Computed values

ScIr6Al5 (Immm) by r2SCAN => elastic shear modulus 120 GPa, E-modulus 308 GPa, Poisson's ratio 0.28, D$_{calc}$ 13.3 g cm⁻³, bulk modulus under hydrostatic loading 237 GPa, universal elastic anisotropy index 0.11